1. Rb₂CrSe₂ [Immm]: r2SCAN+rVV10 density 4.21 g/cm³, energy above competing phases -8 meV/atom, cohesive energy 3.27 eV/atom
2. Na₂SrNiF₆ [Pc]: DFT (r2SCAN) density 3.93 g/cm³, energy above competing phases 27 meV/atom, cohesive energy 4.51 eV/atom
3. Sn2GeSi [P-4m2]: RPBE formation energy 0.09 eV per atom
4. GaAlN₂ [R3m]: vdW-DF-cx theoretical band gap 2.71 eV
5. Al₃Cl [P3m1]: r2SCAN+rVV10 volume 19.5 Å³ per atom
6. InAlAsP [P3m1]: DFT-PBE formation energy -0.35 eV per atom
7. M'-lutetium tantalate [P2/c]: DFT (r2SCAN) magnetic moment 0.00 μB per atom
8. AlBN2 [P-4m2], -1% biaxial strain in the (110) plane: DFT-PBEsol lattice constant a 2.795 Å, lattice constant c 4.087 Å, density 3.423 g/cm³, mean distance to the nearest neighbour 1.687 Å, shortest distance from Al to its first shell of neighbours 1.835 Å, longest distance from Al to its first shell of neighbours 1.835 Å
9. Ni₃Co₄O₉ [Imm2]: r2SCAN+U volume 9.6 Å³ per atom
10. LiScAs [Pnma]: DFT (r2SCAN) density 4.07 g/cm³, energy above competing phases 21 meV/atom, cohesive energy 3.91 eV/atom, states at Fermi level 0.35 per eV per atom
11. BaMgScF7 [Amm2]: DFT (r2SCAN) density 4.14 g/cm³, energy above competing phases 54 meV/atom, cohesive energy 5.48 eV/atom
12. Ti2GeO6 [C2]: hybrid DFT (HSE06) theoretical least direct gap 5.90 eV, density 2.23 g/cm³, energy above competing phases 76 meV/atom